Simulation summary

compound	space group	theory	result	experiment
TiAl2Si	I4/mmm	r2SCAN meta-GGA	ρ_calc 3.64 g/cc; atomization energy per atom 4.46 eV atom⁻¹; DOS at the Fermi level 0.398 per eV per atom	-
KBaPo3	Cmcm	r2SCAN+rVV10	ρ_calc 6.05 g/cc; decomposition energy ΔEd (compound minus competing phases) 111 meV atom⁻¹; atomization energy per atom 3.11 eV atom⁻¹; DOS at the Fermi level 0.30 per eV per atom	-
AgPdF3	R-3c	r2SCAN meta-GGA	ρ_calc 6.49 g/cc; decomposition energy ΔEd (compound minus competing phases) 4 meV atom⁻¹; atomization energy per atom 3.24 eV atom⁻¹	-
monoclinic V2O3	-	r2SCAN+U	ρ_calc 4.90 g/cc	V2O3 (rhombohedral, R-3c): density 4.843 g/cm³ (298 K)
orthorhombic Sc6NiRuGa	Immm, No. 71	r2SCAN meta-GGA	ρ_calc 4.62 g/cc; atomization energy per atom 4.68 eV atom⁻¹; DOS at the Fermi level 0.83 per eV per atom	-
pure-silica chabazite (SiO2)	-	r2SCAN meta-GGA	ρ_calc 1.51 g/cc; atomization energy per atom 6.45 eV atom⁻¹	SiO2 (amorphous, fused quartz glass): density 2.2 g/cm³ (293 K); SiO2 (phase not stated): cohesive energy 6.41 eV per atom
PbBiO2I	P4/mmm	r2SCAN+rVV10	ρ_calc 8.65 g/cc; atomization energy per atom 3.81 eV atom⁻¹	-
monoclinic Nb2Se3	P2_1/m, No. 11	r2SCAN meta-GGA	ρ_calc 6.80 g/cc; decomposition energy ΔEd (compound minus competing phases) 38 meV atom⁻¹; atomization energy per atom 5.09 eV atom⁻¹; DOS at the Fermi level 0.40 per eV per atom	density 7.012 g/cm³ (Mo2S3 type, X-ray density, X-ray diffraction)